DFT results

At the r2SCAN meta-GGA level, RbK(BF4)2 in R-3m shows a cell volume V (hexagonal axes) of 519.8 Å³, a number of formula units Z of 3 and a volume per atom of 14.44 Å³.

At the DFT (PBEsol) level, Sr2HfTiO6 in P4/mcc shows a cell volume (20 atoms) of 252.8 Å³ and a volume per atom of 12.64 Å³.

According to SevenNet-l3i5 (machine-learned potential), Ca2MgSi2Se7 in P-421m has a unit cell volume (Z = 2) of 674.9 Å³.

According to r2SCAN+rVV10, thallium antimony ditelluride in R-3m has a cell volume (hexagonal axes, Z = 3) of 399.5 Å³.

According to r2SCAN meta-GGA, Sc2RuIn in Fm-3m has a unit cell volume of 304.2 Å³ and a number of formula units Z of 4.

According to DFT (PBEsol), HfRhGe in P-62m has a cell volume (Z = 3) of 144.0 Å³.

At the PET-MAD-S 1.6 (machine-learned potential) level, V4B2SnGe in P-6m2 shows a unit cell volume (8 atoms) of 104.6 Å³.

According to HSE06 hybrid DFT, Sr2RhAl in R3m has a unit-cell volume (hexagonal axes, 12 atoms) of 397.5 Å³.

At the r2SCAN+rVV10 level, NaZr4Cu2Si4P2Se2Cl in I4/mmm shows a volume of the unit cell of 565.8 Å³, a number of formula units Z of 2 and a volume per atom of 17.68 Å³.

At the r2SCAN meta-GGA level, VPt3 in Pm-3m shows a conventional cell volume of 59.29 Å³, a number of formula units Z of 1 and a volume per atom of 14.82 Å³.

According to r2SCAN meta-GGA, K4Ta3NbO12 in R-3m has a unit cell volume (hexagonal axes) of 763.2 Å³ and a number of atoms in the cell of 60.

At the DFT (PBE) level, Ta4W2CN5 in Pm shows a unit cell volume of 137.2 Å³ and a number of atoms in the cell of 12.

According to rev-vdW-DF2, PbSi3C2Ge2 in P3m1 has a volume of the unit cell (8 atoms) of 133.2 Å³.

According to PET-OMAD-S (machine-learned potential), Rb2KInBr4 in P2/m has a volume of the unit cell of 298.5 Å³ and a number of formula units Z of 1.

According to r2SCAN meta-GGA, Zr4Rh4AsP3 in P-43m has a unit cell volume of 214.7 Å³ and a number of atoms in the cell of 12.

According to HSE06 hybrid DFT, SrMg2PbTe4 in P2/m has a unit-cell volume (Z = 1) of 246.7 Å³ and a volume per atom of 30.83 Å³.

At the PET-OMAD-S (machine-learned potential) level, ZrTiAu8 in P4/m shows a unit cell volume of 169.6 Å³ and a number of formula units Z of 1.

According to r2SCAN meta-GGA, LaPd3Se4 in Pm-3n has a conventional cell volume of 354.7 Å³, a number of formula units Z of 2 and a volume per atom of 22.17 Å³.

At the BEEF-vdW level, In2Ga4N4SbAs in C2 shows a unit cell volume of 469.6 Å³ and a number of atoms in the cell of 24.

At the PBE+D3(BJ) level, RuIrBr6 in P-31m shows a unit cell volume of 212.5 Å³ and a number of formula units Z of 1.

At the HSE06 hybrid DFT level, gadolinium oxynitrate in P-421m shows a conventional cell volume of 176.5 Å³ and a number of atoms in the cell of 12.

According to r2SCAN meta-GGA, Mn7Ga in Im-3m has a cell volume V of 236.6 Å³ and a number of atoms in the cell of 16.

At the r2SCAN meta-GGA level, BaSr3Ni2Bi2O12 in P-4m2 shows a cell volume V of 260.3 Å³ and a number of atoms in the cell of 20.

At the HSE06 hybrid DFT level, RbScCdF6 in P312 shows a cell volume V of 172.8 Å³, a number of atoms in the cell of 9 and a volume per atom of 19.20 Å³.

At the HSE06+D3(BJ) level, GaSI in Pmn21 shows a cell volume (6 atoms) of 168.1 Å³.

At the r2SCAN meta-GGA level, Mg3In2Sn in P4/mmm shows a volume of the unit cell (Z = 1) of 137.5 Å³ and a volume per atom of 22.92 Å³.

At the DFT-LDA level, MnFe2Al in Fm-3m (remark: not the ground state) shows a unit-cell volume of 170.0 Å³ and a number of formula units Z of 4.

At the r2SCANh level, RbCuZrTe3 in Cmcm shows a cell volume of 747.8 Å³, a number of atoms in the cell of 24 and a volume per atom of 31.16 Å³.

At the r2SCAN meta-GGA level, HfNb3Al2C2 in P3m1 shows a cell volume (8 atoms) of 119.8 Å³ and a volume per atom of 14.98 Å³.

According to r2SCAN meta-GGA, InAl3As3Sb in Amm2 has a volume of the unit cell of 412.7 Å³ and a number of formula units Z of 2.

At the MACE-MPA-0 (machine-learned potential) level, CuCo5 in Cmmm shows a cell volume V (Z = 2) of 133.2 Å³.

According to DFT (PBEsol), Li2Cd2NP in R3m has a volume of the unit cell (hexagonal axes, 18 atoms) of 277.1 Å³.